Within r2SCAN, KO8TeV2 in C2/m is found to have a DOS(EF) (with SOC) of 0.20 per eV per atom.
KMnTe2 in I-4m2 was studied in r2SCAN+rVV10, where its DOS(EF) (with SOC) equals 0.38 per eV per atom.
Within r2SCAN, BaNiSn3 in Pmn21 is found to have a DOS(EF) (with SOC) of 0.28 per eV per atom.
Within r2SCAN, Au3NiTi8 in P4/mmm is found to have a DOS(EF) (with SOC) of 0.49 per eV per atom.
Within r2SCAN, HfNbFeSi2 in C2/m is found to have a DOS(EF) (with SOC) of 0.59 per eV per atom and a SOC-corrected cohesive energy of 5.91 eV per atom.
Co2PuI8 in P-1 was studied in r2SCAN+U+rVV10, where its DOS(EF) (with SOC) equals 0.46 per eV per atom.
Au2NiZn in P4/mmm was studied in r2SCAN, where its DOS(EF) (with SOC) equals 0.27 per eV per atom.
Within r2SCAN+rVV10, As2Bi3SbY6 in C2/m is found to have a DOS(EF) (with SOC) of 0.15 per eV per atom.